First-principles data

## In₇AlAs₈ in F4̄3m
r²SCAN+rVV10 results
5s-projected electron count per In site in the occupied bands: 1.0
centre of gravity of the occupied In 5s states with respect to the top of the valence band: -5.85 eV
5p-projected electron count per In site in the occupied bands: 1.7
3p-projected electron count per Al site in the occupied bands: 1.7
4s-projected electron count per As site in the occupied bands: 1.5
centre of gravity of the occupied As 4s states with respect to the top of the valence band: -10.65 eV

## GaB₂NP₂ in P3m1
PBEsol results
electron effective mass: 0.24 m0

## Zr4H3F in I-42m
SevenNet-0 (machine-learned potential) results
formation energy: -0.74 eV atom⁻¹

## Nb₂Ir₂InSb in I4̄2d
r2SCAN results
remark: signs depend on the cell's orientation
piezoelectric constant e14: 0.97 C/m²
piezoelectric constant e36: 1.01 C/m²

## TiGeTe₆ in C2/m, (401̄) slab, top layer Te, then a half-occupied layer of Te, Te, a half-occupied layer of Te and Te
r²SCAN+rVV10 results
perpendicular relaxation of the outermost tellurium atoms away from the slab's central plane: -0.01 Å

## Ca2MgNSb in P4/mmm
LDA results
lowest optical-branch frequency at the BZ center (negative for an imaginary mode): 90.19 cm⁻¹

## amorphous Co₀.₆₈B₀.₂₆Ta₀.₀₆
r2SCAN results
remark: a learned potential made the glass
cv (harmonic, 100 K): 0.193 J/(g K)
cv (harmonic, 150 K): 0.277 J/(g K)
cv (harmonic, 200 K): 0.330 J/(g K)
cv (harmonic, 250 K): 0.365 J/(g K)
cv (harmonic, 300 K): 0.388 J/(g K)
cv (harmonic, 400 K): 0.416 J/(g K)

## amorphous Fe₀.₅₉Co₀.₂₁Zr₀.₁₃Ga₀.₀₇
r2SCAN results
remark: a learned potential made the glass
cv (harmonic, 100 K): 0.232 J/(g K)
cv (harmonic, 150 K): 0.306 J/(g K)
cv (harmonic, 200 K): 0.342 J/(g K)
cv (harmonic, 250 K): 0.362 J/(g K)
cv (harmonic, 300 K): 0.373 J/(g K)
cv (harmonic, 400 K): 0.385 J/(g K)

## monoclinic Nb6C5 in C2/m
r2SCAN results
plasma frequency ωp: 3.7 eV
RMS Fermi speed: 0.42 ×10⁶ m/s
logarithmic average phonon frequency ω_log: 33 meV
α²F(ω)/ω-weighted RMS phonon energy: 46 meV
electron-phonon coupling constant λ times mean square phonon energy: 1100 meV²
phonon energy ħω where cumulative λ(ω) reaches λ/2: 28 meV

## K₃LaU₂Te₆ in C2/m
r²SCAN+rVV10 results
splitting between the top valence band and the next same-spin band: 0.00 eV

## CsAgTcBr6 in P312
r²SCAN+rVV10 shifted to the HSE06 gap results
n(0): 1.98
electronic dielectric constant: 3.91
refractive index at 589 nm: 2.26
long-wavelength birefringence: 0.091
birefringence (λ = 589 nm): 0.348
direct absorption edge (α = 1 μm⁻¹): 2.22 eV

## wolframite-type magnesium molybdate, point defect F_O, Wyckoff site 4g, x = 0.28, y = 0.39, z = 0.06
r²SCAN with HSE06 band edges results
remark: further charges may be stable
PL FWHM (300 K, hole capture, initial charge 0): 0.65 eV

## BaSr₄O₅ in C2/m, temperature: 300 K
r2SCAN results
third-order force as a percentage of the second-order force for classical thermal displacements: 16
four-phonon scattering as a percentage of all scattering of heat-carrying phonons: 8
coherences' conductivity κC as a percentage of total lattice thermal conductivity: 9

## gallium oxychloride in Pmmn
r²SCAN+rVV10 results
4s-projected electron count per Ga site in the occupied bands: 0.6
centre of gravity of the occupied Ga 4s states with respect to the top of the valence band: -5.49 eV
4p-projected electron count per Ga site in the occupied bands: 0.8
centre of gravity of the occupied Ga 4p states with respect to the top of the valence band: -2.98 eV
2p-projected electron count per O site in the occupied bands: 4.9
centre of gravity of the occupied O 2p states with respect to the top of the valence band: -2.25 eV

## CsHgRuBr6 in C2
r²SCAN+rVV10 results
energy above the hull (EAH): 72 meV per atom
energy of cohesion: 2.68 eV atom⁻¹
density: 4.60 g/cm³
formation energy E_f calculated with spin–orbit coupling (SOC): -0.773 eV atom⁻¹

## SrZnMnF₆ in P312
r²SCAN+U and HSE06 results
maximum longitudinal piezoelectric coefficient e33*: 0.07 C/m²
longitudinal piezoelectric d constant maximised over direction: 1.6 pC/N
highest shear-mode piezoelectric charge coefficient: 3.2 pC/N
hydrostatic d coefficient magnitude: 0.0 pC/N
maximum longitudinal piezoelectric voltage coefficient: 26.0 mV m/N
(k_t²)_max: 0.1 %